Crystal	Space group	Theory	Unit cell volume [Å³]	Number of atoms in the cell
Ag3Al5	No. 47	DFT-PBEsol	130.9	8